Calculated properties

hexagonal Sr<sub>2</sub>PtAl<sub>3</sub> in #194 was studied in DFT-r2SCAN, where its resistivity–mean free path product along the worst axis equals 46.2 ×10⁻¹⁶ Ω m².
Within DFT-r2SCAN, hexagonal Hf<sub>3</sub>Zr<sub>3</sub>GaBi<sub>2</sub> in #189 is found to have a resistivity–mean free path product along the worst axis of 82.1 ×10⁻¹⁶ Ω m².
Within DFT-r2SCAN, monoclinic Rh<sub>4</sub>SiAs<sub>3</sub> in #6 is found to have a resistivity–mean free path product along the worst axis of 41.6 ×10⁻¹⁶ Ω m².
Within DFT-r2SCAN, hexagonal Zr<sub>3</sub>Ni<sub>2</sub>PtZn<sub>3</sub> in #189 is found to have a resistivity–mean free path product along the worst axis of 18.1 ×10⁻¹⁶ Ω m².